Simulation summary

## ordered Rb$_{0.4}$Na$_{0.6}$I (C2/m)
r2SCAN+rVV10 results
principal component of the electric field gradient at the rubidium site: -0.59 ×10²¹ V/m²
asymmetry parameter of the electric field gradient at Rb: 0.08
absolute value of eQV_zz/h at the rubidium nucleus: 1.92 MHz
highest Rb NQR frequency: 0.959 MHz

## ordered W$_{0.75}$Mo$_{0.25}$SO (Pm), ε_[100] = -3%, uniaxial
optB88-vdW results
strain energy per atom: 13.60 meV per atom
stress along the uniaxial loading direction (positive for tension): -9.826 GPa

## Ag$_{2}$ZnGeTe$_{4}$ (I-4)
r2SCAN + SOC results
remark: The undoped crystal's own electrons and holes change the coefficient by 10 μV/K or more up to 10¹⁹ per cm³ at 600 K and up to 10¹⁹ at 900 K, and the second set's often at heavier doping and lower temperature too. Those values, of which some even have their sign reversed, hang on the gap, and on giving electrons and holes the same relaxation time. r2SCAN usually makes a gap too narrow. HSE06 gives these bands a gap of 0.72 eV
intrinsic carrier concentration n$_{i}$ at T = 300 K: 1.2e+16 per cm³
intrinsic carrier concentration n$_{i}$ at T = 600 K: 1e+18 per cm³
intrinsic carrier concentration n$_{i}$ at T = 900 K: 7.3e+18 per cm³

## CaLa$_{3}$Mg$_{5}$ (P-6m2)
r²SCAN results
remark: the magnetic order is undecided
net magnetic moment μ: 0.06 μB per atom